We ran HSE06 hybrid DFT on Au2Se3O10 in Cmc2_1 and found that its theoretical minimum vertical gap between the valence and conduction bands is 2.81 eV and its theoretical Eg^SOC is 2.78 eV.

We ran HSE06 hybrid DFT on TeSeO4 in Pmmn and found that its theoretical minimum vertical gap between the valence and conduction bands is 4.13 eV, its theoretical Eg^SOC is 3.81 eV and its theoretical smallest direct gap including spin–orbit coupling (SOC) is 4.09 eV.